First-principles data

| compound | space group | method | K0 [GPa] |
|---|---|---|---|
| LiBiO2(OH)2 | No. 14 | r²SCAN+rVV10 | 85 |
| NiPtGe | No. 129 | DFT (r2SCAN) | 204 |
| ordered AlAs0.25P0.75 | No. 186 | r²SCAN+rVV10 | 88 |
| TlZrF5 | No. 14 | DFT (r2SCAN) | 50 |
| TaFe4Ga | No. 216 | DFT (r2SCAN) | 159 |
| Zr5Hg4 | P63/mcm | DFT (r2SCAN) | 110 |
| Sc6Ga2O | No. 225 | r²SCAN+rVV10 | 88 |
| Ca2Ru2BC | P4mm | hybrid DFT (HSE06) | 63 |
| Cs2Ba2O3 | No. 166 | DFT (r2SCAN) | 19 |
| NiAl5O6(OH)6 | No. 31 | r²SCAN+U | 146 |
| LaY11 | P6/mmm | DFT (r2SCAN) | 37 |
| GaTa2V2Se8 | No. 44 | DFT (r2SCAN) | 60 |
| La2PdCu | P4/mmm | PET-OMAD-S (machine-learned potential) | 67 |
| MgZnGeO4 | No. 74 | DFT (PBEsol) | 164 |
| Mn4PdS8 | C2/m | DFT (r2SCAN) | 55 |
| Ni5Ga | No. 65 | DFT (r2SCAN) | 206 |
| Ge2O3(SO4) | Pmn21 | r²SCAN+rVV10 | 26 |
| Zr5Pb3Si | No. 193 | DFT (r2SCAN) | 109 |
| Hf3Ni7Si4 | No. 12 | DFT (r2SCAN) | 195 |
| Ba2SrSnSe3S | No. 6 | DFT (PBEsol) | 44 |
| Ba7PdAg4 | No. 8 | DFT (r2SCAN) | 18 |
| Sr2MgPd3As4 | P-4m2 | DFT (r2SCAN) | 83 |
| Sc3InS6 | No. 43 | r²SCAN+rVV10 | 61 |
| U4Os7Be6 | No. 229 | DFT (r2SCAN) | 195 |